First-principles data

- TaNbO4 (space group P21), carriers: electrons, per-atom: 0.1: PBEsol critical temperature for superconductivity at an electron doping concentration of 0.1 per atom 20.0 K, superconducting transition temperature from anisotropic theory with 0.1 added electrons per atom 22.5 K, electron-phonon coupling strength with 0.1 extra electrons per atom 1.04, ω_log at an electron doping of 0.1 e/atom 23.1 meV